{"compound": "CaO8Rh4", "space_group": "R-3m, No. 166", "method": "r2SCAN meta-GGA", "field gradient Vzz (Ca) [×10²¹ V/m²]": -1.24, "field gradient's asymmetry (Ca)": 0.00, "quadrupole coupling size (Ca) [MHz]": 1.22, "highest NQR line (Ca) [MHz]": 0.262}
{"compound": "C19H12N2O2", "space_group": "C2221", "method": "r2SCAN+rVV10", "field gradient Vzz (O) [×10²¹ V/m²]": -16.5, "field gradient's asymmetry (O)": 0.11, "quadrupole coupling size (O) [MHz]": 10.2, "highest NQR line (O) [MHz]": 3.05}